HgThN (P4/nmm, tetragonal) by r²SCAN -> volume 22.3 Å³ per atom
SrCaIr2Fe2Ge4 (C222) by r²SCAN (remark: without LO-TO splitting) -> highest zone-center phonon 249 cm⁻¹